DFT results

Task: estimate the PBE result for GeTiO4 in F-43m (-4.5% biaxial strain in the (001) plane) (remark: doubtful).
Answer: minimum optical phonon frequency ω_min at the Γ point (imaginary modes negative) -110.6 cm⁻¹

Q: What does PBE give for In2Al3As4Sb in R3m?
A: The minimum optical phonon frequency ω_min at the Γ point (imaginary modes negative) is 33.33 cm⁻¹.

Q: What does GFN1-xTB (tight binding) give for gallium arsenide (-2.4% uniaxial strain along [110])?
A: The minimum optical phonon frequency ω_min at the Γ point (imaginary modes negative) is 213.3 cm⁻¹.

Q: What does PBEsol give for ceria (CeO2) in Fm-3m (at 2.5 GPa)?
A: The minimum optical phonon frequency ω_min at the Γ point (imaginary modes negative) is 290.0 cm⁻¹.